Calculated properties

Q: What does rev-vdW-DF2 give for NbSe5 (C2/m, monoclinic) (no spin)?
A: The theoretical density is 5.75 g/cc and the Fermi-level density of states is 0.359 per eV per atom.

Q: What does r²SCAN give for AgCSc (C2/m, monoclinic)?
A: The V/N is 16.3 Å^3/atom.

Task: estimate the LDA result for Ca2O8Sn3 (C2/m, monoclinic).
Answer: V/N 13.5 Å^3/atom

Task: estimate the r²SCAN+rVV10 result for BrGaHg2 (P21/m, monoclinic).
Answer: reflectance at 450 nm 49 %, reflectance at 550 nm 54 %, reflectance at 633 nm 49 % and reflectance at 650 nm 47 %